Calculated properties

Compound	Theory	Remark	Result
crystalline Pd2In3	r2SCAN	-	volumetric change from elements to compound -8.15 %; formation energy (E_form) -270.5 kJ/mol; energy relative to the lowest-energy decomposition products -20.5 kJ/mol
Fe-doped PdZn (Fe on 4/10 Pd sites)	r2SCAN	it fails the test of stability	volumetric change from elements to compound -3.02 %; formation energy (E_form) -0.294 eV/atom; energy relative to the lowest-energy decomposition products 0.069 eV/atom
CuGa2 with 1 of 7 Cu atoms replaced by Ni and 3 of 14 Ga atoms by In	r2SCAN	-	volumetric change from elements to compound -8.11 %; formation energy (E_form) -0.0820 eV/atom; energy relative to the lowest-energy decomposition products 0.0310 eV/atom
Ni2In3 with 1 of 8 Ni atoms replaced by Cu and 4 of 12 In atoms by Sb	r2SCAN	it fails the test of stability	volumetric change from elements to compound -12.2 %; formation energy (E_form) -0.0688 eV/atom; energy relative to the lowest-energy decomposition products 0.16 eV/atom
Cu3Sn with Ni on 6 of 30 Cu sites and In on 4 of 10 Sn sites	r2SCAN	-	volumetric change from elements to compound -10.7 %; formation energy (E_form) -0.0382 eV/atom; energy relative to the lowest-energy decomposition products 0.056 eV/atom
PtBi2	r2SCAN	-	volumetric change from elements to compound -11.4 %; formation energy (E_form) -80.1 kJ/mol; energy relative to the lowest-energy decomposition products -26.4 kJ/mol; Young's modulus E 96.9 GPa; bulk modulus B 90 GPa; modulus of elasticity in shear 37 GPa
Bi-doped AuSn2 (Bi on 8/16 Sn sites)	r2SCAN	-	volumetric change from elements to compound -1.51 %; formation energy (E_form) -0.0967 eV/atom; energy relative to the lowest-energy decomposition products 0.032 eV/atom
Ni3Al with 2 of 15 Ni atoms replaced by Au and 1 of 5 Al atoms by In	r2SCAN	it fails the test of stability	volumetric change from elements to compound -8.03 %; formation energy (E_form) -0.3026 eV/atom; energy relative to the lowest-energy decomposition products 0.0646 eV/atom
crystalline Pd3In7	r2SCAN	-	volumetric change from elements to compound -6.39 %; formation energy (E_form) -448 kJ/mol; energy relative to the lowest-energy decomposition products -42 kJ/mol
Au-doped Pd2Sn (Au on 2/16 Pd sites)	r2SCAN	-	volumetric change from elements to compound -11.69 %; formation energy (E_form) -0.5053 eV/atom; energy relative to the lowest-energy decomposition products 0.0243 eV/atom
Pd5In3 with 6 of 20 Pd atoms replaced by Ag and 6 of 12 In atoms by Ga	r2SCAN	-	volumetric change from elements to compound -11.24 %; formation energy (E_form) -0.4584 eV/atom; energy relative to the lowest-energy decomposition products 0.0453 eV/atom
Pt2Ga3 with 4 of 8 Pt atoms replaced by Au and 6 of 12 Ga atoms by Sn	r2SCAN	it fails the test of stability	volumetric change from elements to compound 1.60 %; formation energy (E_form) -0.342 eV/atom; energy relative to the lowest-energy decomposition products 0.096 eV/atom
Pd2In3 with Ag on 2 of 8 Pd sites and Ga on 6 of 12 In sites	r2SCAN	-	volumetric change from elements to compound -6.54 %; formation energy (E_form) -0.4036 eV/atom; energy relative to the lowest-energy decomposition products 0.0331 eV/atom
crystalline Pt3Ga	r2SCAN	-	volumetric change from elements to compound -8.03 %; formation energy (E_form) -185.2 kJ/mol; energy relative to the lowest-energy decomposition products -19.2 kJ/mol; Young's modulus E 191 GPa; bulk modulus B 234 GPa; modulus of elasticity in shear 70 GPa
NiGa with 4 of 10 Ni atoms replaced by Au and 2 of 10 Ga atoms by Sn	r2SCAN	it fails the test of stability	volumetric change from elements to compound -9.73 %; formation energy (E_form) -0.190 eV/atom; energy relative to the lowest-energy decomposition products 0.15 eV/atom
Au-doped Co3Sn2 (Au on 1/12 Co sites)	r2SCAN	-	volumetric change from elements to compound -11.0 %; formation energy (E_form) 0.0343 eV/atom; energy relative to the lowest-energy decomposition products 0.067 eV/atom
NiZn with Sn on 3 of 10 Zn sites	r2SCAN	it fails the test of stability	volumetric change from elements to compound -12.06 %; formation energy (E_form) -0.2015 eV/atom; energy relative to the lowest-energy decomposition products 0.0579 eV/atom
crystalline CoAl	r2SCAN	-	volumetric change from elements to compound -15.1 %; formation energy (E_form) -104.4 kJ/mol; energy relative to the lowest-energy decomposition products -48 kJ/mol; Young's modulus E 284 GPa; bulk modulus B 195 GPa; modulus of elasticity in shear 113 GPa
Ni2Al3 with Zn on 3 of 8 Ni sites	r2SCAN	-	volumetric change from elements to compound 0.43 %; formation energy (E_form) -0.3820 eV/atom; energy relative to the lowest-energy decomposition products 0.0262 eV/atom
crystalline Cu10Sn3	r2SCAN	-	volumetric change from elements to compound -8.57 %; formation energy (E_form) 2.5 kJ/mol; energy relative to the lowest-energy decomposition products 32.5 kJ/mol
Ni3Sn with 4 of 18 Ni atoms replaced by Ag and 1 of 6 Sn atoms by Pb	r2SCAN	it fails the test of stability	volumetric change from elements to compound -12.9 %; formation energy (E_form) 0.00984 eV/atom; energy relative to the lowest-energy decomposition products 0.15 eV/atom
Cu5Zn8 with 5 of 10 Cu atoms replaced by Pd and 5 of 16 Zn atoms by Pb	r2SCAN	it fails the test of stability	volumetric change from elements to compound -4.30 %; formation energy (E_form) -0.1031 eV/atom; energy relative to the lowest-energy decomposition products 0.1771 eV/atom
CuSn with 1 of 10 Cu atoms replaced by Fe and 3 of 10 Sn atoms by Zn	r2SCAN	it fails the test of stability	volumetric change from elements to compound 0.04 %; formation energy (E_form) 0.0528 eV/atom; energy relative to the lowest-energy decomposition products 0.1196 eV/atom
Ni-doped Cu10Sb3 (Ni on 4/20 Cu sites)	r2SCAN	-	volumetric change from elements to compound -13.2 %; formation energy (E_form) 0.0331 eV/atom; energy relative to the lowest-energy decomposition products 0.11 eV/atom
AuSn2 with In on 5 of 16 Sn sites	r2SCAN	-	volumetric change from elements to compound 3.97 %; formation energy (E_form) -0.181 eV/atom; energy relative to the lowest-energy decomposition products 0.034 eV/atom
Fe-doped AuAl2 (Fe on 3/7 Au sites)	r2SCAN	it fails the test of stability	volumetric change from elements to compound 10.70 %; formation energy (E_form) -0.2583 eV/atom; energy relative to the lowest-energy decomposition products 0.0959 eV/atom
Ni2In with 6 of 16 Ni atoms replaced by Cu and 2 of 8 In atoms by Bi	r2SCAN	it fails the test of stability	volumetric change from elements to compound -14.72 %; formation energy (E_form) 0.0403 eV/atom; energy relative to the lowest-energy decomposition products 0.1515 eV/atom
Fe3Ga4 with Sb on 5 of 12 Ga sites	r2SCAN	it fails the test of stability	volumetric change from elements to compound -12.01 %; formation energy (E_form) 0.1167 eV/atom; energy relative to the lowest-energy decomposition products 0.2791 eV/atom
Ni-doped PtGa (Ni on 2/12 Pt sites)	r2SCAN	-	volumetric change from elements to compound -13.7 %; formation energy (E_form) -0.629 eV/atom; energy relative to the lowest-energy decomposition products 0.00097 eV/atom
CuSn with In on 3 of 10 Sn sites	r2SCAN	-	volumetric change from elements to compound -4.31 %; formation energy (E_form) -0.0476 eV/atom; energy relative to the lowest-energy decomposition products -0.0031 eV/atom
Ag-doped Cu9Al4 (Ag on 14/36 Cu sites)	r2SCAN	it fails the test of stability	volumetric change from elements to compound -2.73 %; formation energy (E_form) -0.131 eV/atom; energy relative to the lowest-energy decomposition products 0.041 eV/atom
Cu6Sn5 with Au on 6 of 12 Cu sites and Zn on 2 of 10 Sn sites	r2SCAN	-	volumetric change from elements to compound -0.947 %; formation energy (E_form) -0.111 eV/atom; energy relative to the lowest-energy decomposition products 0.026 eV/atom